DFT results

PBEsol+DMFT predicts that LaMn<sub>2</sub>AlGaC [#99] has a coefficient of the T-linear term in the electronic heat capacity of 68.76 mJ/(mol K²).
PBEsol+DMFT predicts that a film with its surfaces parallel to the (100) planes of CaFeNiAs<sub>2</sub> (thickness of about 8 Å, with substitution of the outermost As by P) has a coefficient of the T-linear term in the electronic heat capacity of 23.670 mJ/(mol K²).
PBEsol+DMFT predicts that ScLaNi4 [F-43m] has a coefficient of the T-linear term in the electronic heat capacity of 5.562 mJ/(mol K²).
PBEsol+DMFT predicts that a film with its surfaces parallel to the (110) planes of VPt<sub>8</sub> (thickness of about 12 Å, with substitution of the outermost Pt by Ni) has a coefficient of the T-linear term in the electronic heat capacity of 37.620 mJ/(mol K²).
PBEsol+DMFT gives PtCoGeSi [P4mm] a coefficient of the T-linear term in the electronic heat capacity of 7.772 mJ/(mol K²).
PBEsol+DMFT predicts that Y2Cu2O5 [C2/m] has a coefficient of the T-linear term in the electronic heat capacity of 35.937 mJ/(mol K²).
PBEsol+DMFT gives Ta5Mo [P-3m1] a coefficient of the T-linear term in the electronic heat capacity of 15.540 mJ/(mol K²).
PBEsol+DMFT gives PdNi<sub>3</sub>Sn<sub>3</sub> [#8] a coefficient of the T-linear term in the electronic heat capacity of 9.338 mJ/(mol K²).
PBEsol+DMFT predicts that Co<sub>5</sub>Cu<sub>7</sub> [#65] has a coefficient of the T-linear term in the electronic heat capacity of 190.2 mJ/(mol K²).
PBEsol+DMFT predicts that NbW<sub>2</sub>AlC<sub>2</sub> [#194] has a coefficient of the T-linear term in the electronic heat capacity of 7.440 mJ/(mol K²).
PBEsol+DMFT gives the CrCo<sub>4</sub>(110) surface [#87] (3.9 Å slab) a coefficient of the T-linear term in the electronic heat capacity of 106.00 mJ/(mol K²).
PBEsol+DMFT predicts that LaHf<sub>2</sub>CoIr [#63] has a coefficient of the T-linear term in the electronic heat capacity of 11.385 mJ/(mol K²).
PBEsol+DMFT predicts that ZrTiVS6 [Cm] (on the lattice of ZrTiSnS6) has a coefficient of the T-linear term in the electronic heat capacity of 54.216 mJ/(mol K²).
PBEsol+DMFT gives Ta2WNbP4 [P-6m2] a coefficient of the T-linear term in the electronic heat capacity of 5.784 mJ/(mol K²).
PBEsol+DMFT predicts that FeCuSbAsS<sub>6</sub> [#146] has a coefficient of the T-linear term in the electronic heat capacity of 31.46 mJ/(mol K²).
PBEsol+DMFT gives TiAgAl<sub>2</sub> [#187] a coefficient of the T-linear term in the electronic heat capacity of 5.204 mJ/(mol K²).